First-principles data

Compound  Symmetry  System  Functional  Remark  Result  lab value
monoclinic LiAg₂F₆  Pc  -  HSEsol  -  calculated smallest direct gap 2.18 eV; calculated density 4.90 g/cm^3; energy above the convex hull of competing phases 73 meV/atom  -
hexagonal WSi2  P6222  In on Si's site, in the growth that favours it most  r²SCAN with HSE06 band edges  -  formation energy (E_F = E_g/2) 1.64 eV  -
Cs2MgH4  I4/mmm  -  r²SCAN0  -  calculated bandgap energy 5.01 eV  -
α-germanium nitride  -  hole carriers  r²SCAN + spin-orbit coupling  -  maximum S²σ/τ at room temperature 16 ×10¹⁰ W/(m K² s); maximum S²σ/τ at 600 K 21 ×10¹⁰ W/(m K² s); maximum S²σ/τ at 900 K 22 ×10¹⁰ W/(m K² s)  -
trigonal HfSeTe  P3m1  -  r²SCAN+rVV10  -  volume 28.0 Å³/atom  -
tetragonal La₂Rh₅InSi₂  P4/mbm  -  r²SCAN  -  colour parameter L* 74; CIELAB a* (+ red, − green) 2; CIELAB b* 5; colour coordinate C* (CIELAB) 6  -
orthorhombic CaBi₂O₄  Fdd2  -  r²SCAN  -  calculated smallest direct gap 1.84 eV; calculated band gap including spin-orbit coupling 1.11 eV  -
tetragonal La₂Cu₄InAl₃  P4̄m2  -  r²SCAN  -  partial DOS of La 5d states at E_F per eV and La atom 1.33; partial DOS of La 4f states at E_F per eV and La atom 0.084; partial DOS of Cu 3d states at E_F per eV and Cu atom 0.15; partial DOS of In 5s states at E_F per eV and In atom 0.033; partial DOS of In 5p states at E_F per eV and In atom 0.49; partial DOS of Al 3p states at E_F per eV and Al atom 0.68  -
orthorhombic ThPoSe  Pnma  -  r²SCAN+rVV10  -  volume 29.2 Å³/atom  -
Mn6Co5Ga  Cmmm  -  r²SCAN  -  number of 3d electrons per manganese atom in filled states 5.7; centroid of the occupied Mn 3d PDOS (E_F = 0) -2.11 eV; number of 3d electrons per cobalt atom in filled states 7.8; centroid of the occupied Co 3d PDOS (E_F = 0) -1.82 eV; number of 4s electrons per gallium atom in filled states 1.3; centroid of the occupied Ga 4s PDOS (E_F = 0) -7.38 eV  -
Cs3TmY2S6  C2/m  -  r²SCAN+rVV10  -  electron effective mass for density of states calculations 1.2 m₀; N_c at room temperature 3.2e+19 cm^-3; energy separation to the next conduction band 0.58 eV; hole mass 1.0 m₀; hole density-of-states effective mass 1.9 m₀; effective density of states for holes at room temperature 6.8e+19 cm^-3  -
orthorhombic Sc₅Ge₄  Pnma  -  r²SCAN+rVV10  -  formation enthalpy -0.95 eV/atom  -
(112̄0) rhombohedral InAl₃N₄ surface  R3m  8.0-Å-thick slab  SCAN  -  surface ionization potential 5.36 eV  -
cubic Ga₄P₃As  P4̄3m  -  r²SCAN  -  wavenumber of the lowest-lying optical phonon at the Brillouin zone centre (negative if imaginary) 101.6 cm^-1; κ_l,avg (300 K) 50.61 W m-1 K-1; average lattice thermal conductivity of the isotopically pure crystal at room temperature 52.74 W m-1 K-1  -
tetragonal BaLa₂CuO₅  I4cm  -  r²SCAN+U  -  spontaneous magnetization 0.084 T  BaLa2CuO5 (La 422-phase, tetragonal P4/mbm): saturation moment per atom = 0.95 μB (per Cu atom)
W15Te6Se10S14  P-6  -  r²SCAN+rVV10  -  compression modulus 49 GPa  -
orthorhombic ReGa₅  Cmce  -  r²SCAN  -  partial DOS of Re 5d states at E_F per eV and Re atom 0.26; partial DOS of Ga 4s states at E_F per eV and Ga atom 0.030; partial DOS of Ga 4p states at E_F per eV and Ga atom 0.17  -
EuMn2As2  P-3m1  -  r²SCAN  -  fractional change in magnetic moment per fractional change in volume 0.22; bulk modulus (K) 56.5 GPa  -
Na2YAsO4  P2/m  -  GGA-PBEsol  -  v_t (polycrystal) 3.557 km s⁻¹; Debye temperature from elastic constants 501.8 K  -
hexagonal Ba₂RhNbO₆  P6₃/mmc  -  r²SCAN shifted to the HSE06 gap  -  n_o(589 nm) 2.45; refractive index n_c at 589 nm 2.53  -
tetragonal HfIr₃Al₂  P4/mmm  -  r²SCAN  -  average net Bader charge per Hf atom 1.73 e; average net Bader charge per Ir atom -2.08 e; average net Bader charge per Al atom 2.25 e  -
monoclinic silver metasilicate (Ag₂SiO₃)  P2₁/c  -  HSE  -  calculated smallest direct gap 2.12 eV  -
cubic CuAgZn₂  Fm3̄m  -  AM05  -  wavenumber of the lowest-lying optical phonon at the Brillouin zone centre (negative if imaginary) 134.2 cm^-1  -
triclinic Cu₂Mn₃Sn(PO₄)₆  P1  -  r²SCAN+U  -  shear modulus G 46.2 GPa; Young's modulus E 123 GPa; Poisson's ratio 0.33; calculated density 3.76 g/cm^3; bulk modulus (K) 117 GPa; Ranganathan–Ostoja-Starzewski anisotropy index 0.66  -
zinc-blende InP  F-43m  Sn on In's site next to a vacancy of In  HSE  Sn_In–v_In(0) can rearrange into a lower defect; Sn_In–v_In can rearrange into a lower defect; another spin is within 0.1 eV  net spin magnetic moment m_s at defect charge 0 2 μB  -
rhombohedral Mg₂GaCr₃S₈  R3̄m  T = 600 K  r²SCAN  -  cubic anharmonic force as a percentage of the harmonic force at classical thermal displacements 24; percent of heat-carrying phonon scattering due to four-phonon processes 10; off-diagonal contribution to lattice thermal conductivity in percent 7  -
trigonal Hf₄In₂CP  P3̄m1  -  r²SCAN  -  resistivity–mean free path product along the worst axis 39.9 ×10⁻¹⁶ Ω m²  -
tetragonal gadolinium oxychloride (GdOCl)  P4/nmm  -  r²SCAN  -  volume 17.4 Å³/atom  -
MgCd3HgO5  P1  -  r²SCAN  -  volume 15.5 Å³/atom  -
monoclinic Sr₂Ag₃In  Cm  external pressure of 1 GPa  GGA-PBEsol  -  volume 25.0 Å³/atom  -
orthorhombic TlBaPb₂Cl₈  Pmmm  -  r²SCAN+rVV10 shifted to the HSE06 gap  -  n(0) 2.44; electronic dielectric constant 5.94; n at 589 nm 2.03; static electronic birefringence 0.775; birefringence at a wavelength of 589 nm 0.440; energy at which direct absorption first reaches 1 per micrometre 0.90 eV  -
tetragonal Fe₄Ni₁₅Cu  P4/mmm  -  r²SCAN  -  number of 3d electrons per iron atom in filled states 6.6; centroid of the occupied Fe 3d PDOS (E_F = 0) -3.76 eV; number of 3d electrons per nickel atom in filled states 8.8; centroid of the occupied Ni 3d PDOS (E_F = 0) -2.40 eV; number of 3d electrons per copper atom in filled states 9.7; centroid of the occupied Cu 3d PDOS (E_F = 0) -3.06 eV  -